{"compound": "B14As3P11", "space_group": "P-4m2", "method": "r2SCAN+rVV10", "net magnetic moment μ [μB per atom]": 0.00}
{"compound": "Sc4Co3Pd", "space_group": "P4/mmm", "method": "r2SCAN meta-GGA", "imaginary dielectric function ε2 (interband only) at 0.5 eV": 12, "imaginary dielectric function ε2 (interband only) at 0.75 eV": 16, "imaginary dielectric function ε2 (interband only) at 1 eV": 22, "imaginary dielectric function ε2 (interband only) at 1.25 eV": 23, "imaginary dielectric function ε2 (interband only) at 1.5 eV": 17, "imaginary dielectric function ε2 (interband only) at 2 eV": 13}
{"compound": "calcium nitride fluoride", "space_group": "Fd-3m", "system": "Li(Ca), in the growth that favours it most", "method": "r2SCAN with HSE06 band edges", "remark": "further charges may be stable", "formation energy in the 0 charge state with the Fermi level at the valence band maximum [eV]": 1.38, "formation energy in the -1 charge state with the Fermi level at the valence band maximum [eV]": 2.27}
{"compound": "Cs2HgSn3Br8", "space_group": "R3m", "method": "r2SCAN+rVV10", "E_above_hull [meV per atom]": 137, "E_coh [eV per atom]": 2.78, "calculated density [g/cc]": 4.15, "formation energy per atom including spin-orbit coupling [eV per atom]": -1.007}
{"compound": "CuZnS2", "space_group": "R3m", "method": "r2SCAN meta-GGA", "calculated density [g/cc]": 4.41, "decomposition energy (negative if stable) [meV per atom]": 17, "E_coh [eV per atom]": 3.44, "electronic density of states at the Fermi level N(EF) [per eV per atom]": 0.15}
{"compound": "56.5Al₂O₃–38.7MgO–4.8La₂O₃ glass (mol%)", "method": "r2SCAN+rVV10", "remark": "a learned potential made the glass; this method failed its lab check; its conductivities tend to be low", "kAF (T = 300 K) [W/(m K)]": 1.33, "Dth at 300 K [mm²/s]": 0.544}
{"compound": "Ba14Rh3Ag6", "space_group": "P3m1", "method": "r2SCAN meta-GGA", "barium 5p occupation number per atom": 6.0, "mean energy of the filled barium 5p states measured from the Fermi level [eV]": -14.36, "rhodium 4d occupation number per atom": 9.1, "mean energy of the filled rhodium 4d states measured from the Fermi level [eV]": -2.07, "silver 4d occupation number per atom": 9.9, "mean energy of the filled silver 4d states measured from the Fermi level [eV]": -5.02}
{"compound": "zircon-type ZrSiO4(100)/orthorhombic Ca3GeO(110) junction", "method": "r2SCAN+rVV10", "interfacial work of separation [J/m²]": 1.63, "shortest interatomic distance across the interface [angstrom]": 2.00, "interface dipole [eV]": 0.702}
{"compound": "Na2VOF4", "space_group": "C2/c", "method": "HSE06 hybrid DFT", "computed electronic band gap [eV]": 4.34}
{"compound": "Cu2HgSiSeS3", "space_group": "Cm", "method": "r2SCAN meta-GGA", "selenium electric field gradient (Vzz) [×10²¹ V/m²]": 20.0, "EFG asymmetry (Se)": 0.94}
{"compound": "LaNiCuSi2", "space_group": "P4/nmm", "method": "SevenNet-0 (machine-learned potential)", "G_VRH [GPa]": 35.66, "isotropic Young's modulus in the Voigt–Reuss–Hill (VRH) scheme [GPa]": 96.87, "elastic tensor component C11 [GPa]": 155.0, "elastic tensor component C12 [GPa]": 83.55, "elastic tensor component C13 [GPa]": 96.42, "elastic tensor component C33 [GPa]": 164.8}
{"compound": "SrPt3Ge", "space_group": "Cmcm", "method": "r2SCAN meta-GGA", "unsigned quadrupole coupling constant (QCC) of Ge [MHz]": 41.9, "Ge NQR frequency ν_NQR (highest line) [MHz]": 6.98}
{"compound": "Fr2RbAsF6", "space_group": "Fm-3m", "method": "r2SCAN meta-GGA", "mean Fr Bader volume [Å3]": 40.3, "mean Rb Bader volume [Å3]": 23.8, "mean As Bader volume [Å3]": 10.8, "mean F Bader volume [Å3]": 16.5}
{"compound": "InGa3Sb4", "space_group": "P-43m", "system": "migration of the indium interstitial, ion charge: 3, path: the easiest", "method": "r2SCAN+rVV10 on a learned potential's paths", "migration barrier [eV]": 0.64}
{"compound": "Li2In2Se3Te", "space_group": "C2", "method": "r2SCAN meta-GGA", "softest optical mode frequency at q = 0 (negative if unstable) [1/cm]": 58.58, "mean high-frequency relative permittivity": 5.670, "n_avg (long-wavelength limit, mean over directions)": 2.381}
{"compound": "CaHfGeO5", "space_group": "C2/c", "method": "r2SCAN meta-GGA", "c-axis hole mass mh,c [m_e]": 0.45, "b-axis hole effective mass [m_e]": 15, "effective mass of holes normal to the (100) plane [m_e]": 18}
{"compound": "Y2Ni6Ga", "space_group": "C2/m", "method": "r2SCAN meta-GGA", "unscreened plasma frequency [eV]": 2.98, "rms electron group velocity at EF [×10⁵ m/s]": 3.06, "figure of merit ρ0λ [×10⁻¹⁶ Ω m²]": 18.0, "ωp,min [eV]": 2.63, "max. plasma freq. [eV]": 3.45, "resistivity–mean free path product along the best axis [×10⁻¹⁶ Ω m²]": 13.9}
{"compound": "BiCuW2O8", "space_group": "P-1", "system": "H(i), in the growth that favours it most", "method": "r2SCAN with HSE06 band edges", "formation energy with the Fermi level at midgap [eV]": 0.95}
{"compound": "Am2Ge2O7", "space_group": "Fd-3m", "system": "at 300 K", "method": "r2SCAN meta-GGA", "median mean free path (MFP) of heat-conducting phonons [nm]": 70, "median vg of heat-carrying phonons [km/s]": 2.6, "median τph (heat carriers) [ps]": 22}
{"compound": "NiCl2F2", "space_group": "P4/mbm", "method": "r2SCAN+U+rVV10", "shortest Ni–F bond length [angstrom]": 1.94, "distance between nearest chlorine atoms [angstrom]": 1.99}
{"compound": "Rb2YPuS4", "space_group": "P2/m", "method": "r2SCAN+rVV10", "spontaneous magnetization [T]": 0.26}
{"compound": "Zr2SSe3", "space_group": "Pmn2_1", "system": "sheet, 1 layer", "method": "rev-vdW-DF2", "computed electronic band gap [eV]": 0.55}
{"compound": "HfTaN", "space_group": "P4/nmm", "method": "Meep, on r2SCAN", "wire-grid polarisation extinction ratio for 365 nm light [dB]": 18.5, "365 nm transmittance as a wire-grid polarizer [%]": 68}
{"compound": "Rb2AgF6", "space_group": "C2/m", "method": "r2SCAN meta-GGA", "electron density-of-states effective mass [m_e]": 9.8, "effective density of states in the conduction band at 300 K [per cm³]": 7.7e+20, "energy of the next same-spin conduction band above the lowest conduction band [eV]": 0.31, "hole effective mass [m_e]": 47, "hole DOS effective mass [m_e]": 19, "valence band effective density of states Nv at 300 K [per cm³]": 2e+21}
{"compound": "Ba2MoTcO6", "space_group": "Fm-3m", "system": "double counting: following, bands: r2scan, kelvin: 600", "method": "r2SCAN+DMFT at 600 K", "relative DMFT spectral weight of the magnetic ions at the poorer gap edge (taken as 0 for no gap or a gap set by a wide band) [%]": 0.00}
{"compound": "CdZn4Se5 (0 0 1)", "space_group": "I-4m2", "system": "outermost layer half a layer of Zn, subsurface Se, Zn, Se, Zn, Se and Cd, from the bulk band edges", "method": "r2SCAN meta-GGA", "conduction band minimum below the vacuum level [eV]": 4.07}
{"compound": "KTl2Sc3F12", "space_group": "R-3m", "method": "r2SCAN shifted to the HSE06 gap+SOC", "RI (long-wavelength limit)": 1.56, "high-frequency dielectric constant ε∞": 2.45, "refractive index at a wavelength of 589 nm": 1.58, "long-wavelength Δn": 0.048, "optical birefringence at 589 nm": 0.051, "Abbe number Vd": 47}
{"compound": "C5H12Cl2N4OZn", "space_group": "P-1", "system": "at 1.5 GPa", "method": "HSE06+D3(BJ)", "computed electronic band gap [eV]": 5.72}
{"compound": "Ba3Te4O11", "space_group": "P-1", "method": "r2SCAN meta-GGA", "ΔE(VB1–VB2) [eV]": 0.00}
{"compound": "tungsten hemicarbide", "space_group": "P-31m", "system": "Pb(W), 1 in 18", "method": "GGA-PBEsol", "N(E) within ~0.4 eV of EF [states/eV per atom]": 0.509}
{"compound": "film of orthorhombic GeSe(001) on orthorhombic LaGaO3(001)", "method": "r2SCAN+rVV10 with HSE06 band edges", "valence band discontinuity ΔEv (positive if higher in GeSe) [eV]": 2.85, "conduction band discontinuity ΔEc (positive if higher in GeSe) [eV]": -1.32}
{"compound": "CdZn7Se8", "space_group": "F-43m", "method": "r2SCAN meta-GGA", "lattice vibrational free energy at 50 K [meV per atom]": 27, "lattice vibrational free energy at 100 K [meV per atom]": 22, "lattice vibrational free energy at 200 K [meV per atom]": 0.0, "lattice vibrational free energy at 298 K [meV per atom]": -33, "lattice vibrational free energy at 600 K [meV per atom]": -179, "lattice vibrational free energy at 1000 K [meV per atom]": -431}